When Ta₇Cr (I4/mmm, no. 139) is calculated with DFT-PBEsol, the elastic constant C33 is 298.9 GPa, the elastic constant C44 is 63.99 GPa, the Poisson's ratio (Hill average) is 0.361, the longitudinal speed of sound in a polycrystal is 4.275 km/s, the transverse speed of sound in a polycrystal is 1.994 km/s and the elastic Debye temperature is 260.6 K.
When CaPd₄In₃ (P4/mmm, no. 123) is calculated with DFT (r2SCAN), the electrons per atom (filled shells, Pd 4d) is 9.4, the band centre from the Fermi level (filled shells, Pd 4d) is -3.17 eV, the electrons per atom (filled shells, In 5s) is 1.1, the band centre from the Fermi level (filled shells, In 5s) is -6.32 eV, the electrons per atom (filled shells, In 5p) is 2.2 and the band centre from the Fermi level (filled shells, In 5p) is -3.27 eV.
When TaNi5Pt6 (Cmmm) is calculated with DFT (r2SCAN), the mean Bader charge (Ta) is 1.80 e, the mean Bader charge (Ni) is 0.32 e and the mean Bader charge (Pt) is -0.57 e.
When a vacancy on the As sublattice (VAs) in Ti₂RhIrAs₂ (Pm, no. 6) (Wyckoff position 1b at (0.12, 0.5, 0.88), most favourable chemical potential limit for the defect) is calculated with r2SCAN with HSE06 band edges (remark: further charges may be stable), the formation energy with Fermi level in mid gap is 3.76 eV.
We ran DFT (r2SCAN) on β-antimony tetroxide (temp. 300 K) and found that its frequency below which heat is carried in 100 nm grains (50%) is 100 cm-1 and its frequency below which heat is carried in 100 nm grains (90%) is 270 cm-1.
When Ni3TiSn2(PO4)6 (R3) is calculated with r2SCAN+U shifted to the HSE06 gap, the refractive index at 589 nm (across c) is 1.79 and the refractive index at 589 nm (along c) is 1.86.
We ran DFT (r2SCAN) on LaCu₄ (I-4m2, no. 119) and found that its electrons per atom (filled shells, La 5d) is 2.5, its band centre from the Fermi level (filled shells, La 5d) is -2.54 eV, its electrons per atom (filled shells, La 4f) is 0.2, its band centre from the Fermi level (filled shells, La 4f) is -2.12 eV, its electrons per atom (filled shells, Cu 3d) is 9.7 and its band centre from the Fermi level (filled shells, Cu 3d) is -3.10 eV.
When Mg₄Pd₂Ga₃ (C2/m, no. 12) is calculated with DFT (r2SCAN), the elastic constant (C44) is 55.0 GPa, the elastic constant (C55) is 25.1 GPa, the elastic constant (C66) is 44.0 GPa, the elastic constant (C15) is -10.0 GPa, the elastic constant (C25) is -4.8 GPa and the elastic constant (C35) is -9.7 GPa.